Calculated properties

| Formula | Symmetry | Case | Theory | Remark | Result | expt. |
|---|---|---|---|---|---|---|
| Cs2RbTlCl4 | I4/mmm, No. 139 | -2% axial strain in the [001] direction | SCAN+rVV10 | - | energy relative to the unstrained cell 2.798 meV/atom; uniaxial stress, positive in tension -1.008 GPa | - |
| La3MgPd12 | P4/mmm, No. 123 | - | DFT (r2SCAN) | - | mean interband ε2 from 800 to 2500 nm 12 | - |
| face-centered cubic Ho | - | - | DFT (r2SCAN) | - | electrons outside the atoms per formula unit 0.02 | - |
| In2SiF8 | C2/m, No. 12 | - | r²SCAN+rVV10 | - | energy above hull 82 meV/atom; cohesive energy 4.42 eV/atom; density 4.30 g/cm³ | - |
| CaCuAu4Zn2 | R-3m, No. 166 | - | DFT (r2SCAN) | - | interband ε2 (3 eV) 5.5; interband ε2 (5 eV) 4.0 | - |
| Ca4TcN5 | I4 | - | DFT (r2SCAN) | - | mean Bader charge (Ca) 1.44 e; mean Bader charge (Tc) 1.97 e; mean Bader charge (N) -1.55 e | - |
| VSi2/Si(100) interface, with In segregation | - | - | r²SCAN with HSE06 band edges | this method failed its lab check | electron barrier 0.65 eV; hole barrier 0.47 eV | - |
| MnNiCuGa | F-43m, No. 216 | - | r²SCAN + SOC | - | orbital moments (spins along a, Mn) 0.009 μB; orbital moments (spins along a, Ni) 0.020 μB; orbital moments (spins along a, Cu) 0.005 μB | - |
| F-43m LiZnN(110) on R-3m SrZrN2(10-14), fit 2 | - | - | r²SCAN+rVV10 | - | work of separation 1.64 J/m²; shortest distance across 2.02 Å; interface dipole 0.957 eV | - |
| MgHg5S2Te4 | P3m1 | - | r²SCANh | doubtful: the k-mesh, or the interpolation on it, may be too coarse | theoretical band gap 0.2 eV | - |
| Hf2O | Pnnm, No. 58 | - | DFT (r2SCAN) | - | states at the Fermi level per eV per atom of its element (Hf 5d) 0.31; states at the Fermi level per eV per atom of its element (O 2p) 0.035 | - |
| Ba3CaRuO6 | R-3c | (01-12) surface, ending in O over Ba, from the bulk band edges | hybrid DFT (HSE06) | - | surface electron affinity 2.4 eV | - |
| Hf2TiPt9 | P4/mmm, No. 123 | - | DFT (r2SCAN) | metallic, and in good metals electrons carry most of the heat | bulk over shear modulus 2.13; longitudinal sound speed 4.66 km/s; transverse sound speed 2.51 km/s; mean sound speed 2.80 km/s; Debye temperature 332 K; minimum lattice thermal conductivity 0.86 W/(m K) | - |
| ordered ZnTe0.2Se0.8 | I-4m2, No. 119 | V(Te) | r²SCAN with HSE06 band edges | - | zero phonon line (hole capture at charge +1) 1.41 eV; relaxation energy (hole capture at charge +1) 1.17 eV; mean phonon energy (hole capture at charge +1) 13 meV; lower bound on the Huang Rhys factor (hole capture at charge +1) 90.1; classical barrier to nonradiative capture (hole capture at charge +1) 0.01 eV | - |
| BaRhAg2 | R-3m, No. 166 | - | DFT (r2SCAN) | - | resistivity times mean free path, ρλ (in the basal plane) 13.71 10⁻¹⁶ Ω m²; resistivity times mean free path, ρλ (along c) 53.78 10⁻¹⁶ Ω m² | - |
| ScIn2 | Cmmm, No. 65 | - | DFT (r2SCAN) | - | plasma frequency 4.26 eV; rms Fermi velocity 5.88 ×10⁵ m/s; resistivity times mean free path 17.5 ×10⁻¹⁶ Ω m²; lowest plasma frequency 3.60 eV; highest plasma frequency 5.04 eV; resistivity times mean free path along best axis 12.7 ×10⁻¹⁶ Ω m² | - |
| K2VBr2Cl4 | I4/m, No. 87 | - | r²SCAN+U+rVV10 | - | magnetisation 0.049 T | - |
| a-(Al2O3)0.439(SiO2)0.561 | - | - | a learned potential | - | density 2.610 g/cm³; number density 77.680 atoms/nm³; mean coordination of the cations 4.231 | - |
| CsTeF5 | Pnma, No. 62 | - | DFT (r2SCAN) | - | electron Frohlich coupling 7.40; hole Frohlich coupling 24.4; mean longitudinal polar phonon 26 meV | - |
| Ni2AuCu | P4mm | (110) surface, 7.7 Å film | hybrid DFT (HSE06) | - | theoretical band gap 0.0 eV | - |
| P4/mmm TiAlN2(001) [rock salt (100)] on an Im-3m Mo(100) substrate | - | - | r²SCAN+rVV10 | - | work of separation 3.92 J/m²; shortest distance across 2.33 Å; contact potential -2.28 eV | - |
| Mo(110)/Ga2O3(01−12) (corundum type) stack | - | - | r²SCAN+rVV10 with HSE06 band edges | the interface didn't stay intact | electron barrier 0.69 eV | - |
| RbKLi2Se2 | P4mm, No. 99 | under biaxial strain of +3% in the (110) plane, other dimensions fixed | DFT (PBEsol) | - | energy relative to the unstrained cell 7.127 meV/atom; mean in-plane stress, positive in tension 1.469 GPa | - |
| RhZn2Al6 | P-62m, No. 189 | - | DFT (r2SCAN) | - | permittivity at 633 nm (ε1) -5.0; permittivity at 633 nm (ε2) 40 | - |
| Ho7PtI12 | R-3, No. 148 | - | r²SCAN+rVV10 | - | volume 36 Å³ per atom | - |
| MnGa2Se4 | I-4 | - | DFT (r2SCAN) | - | rms displacement at 298 K (Mn, c) 0.127 Å; rms displacement at 298 K (Mn, perpendicular to c) 0.113 Å; rms displacement at 298 K (Ga, c) 0.102 Å; rms displacement at 298 K (Ga, perpendicular to c) 0.108 Å; rms displacement at 298 K (Se, c) 0.107 Å; rms displacement at 298 K (Se, perpendicular to c) 0.107 Å | - |
| La6Rh2IrTe3 | C2/m, No. 12 | - | r²SCAN+rVV10 | - | theoretical band gap with spin-orbit coupling 0.00 eV | - |
| Sc6As2PSb2Bi | C2/m, No. 12 | - | DFT (r2SCAN) | - | density 5.470 g/cm³; mean distance to the nearest neighbour 2.776 Å; lattice constant a 17.60 Å; lattice constant b 3.979 Å; lattice constant c 8.094 Å; β of the conventional cell 104.6 ° | - |
| 4H-PbI2 | P63mc | - | HSE06+D3 | - | formation energy -0.7 eV per atom | PbI2 (CdI2 type, P-3m1): formation enthalpy -41.85 kcal/mol, or -0.6049 eV/atom (298 K) |
| SnC | Imm2, No. 44 | - | DFT (r2SCAN) | - | volume 16 Å³ per atom | - |
| Pa-3 CoS2(100) on F-43m BN(100) | - | - | r²SCAN+rVV10 | this method failed a lab check: work of separation | work of separation 0.88 J/m² | - |
| Si-I | - | In(Si)-Ni(i) complex | DFT (r2SCAN) | - | binding energy (positive if they attract) (In_Si(-1) + Ni_i(0) → In_Si–Ni_i(-1)) 0.11 eV | - |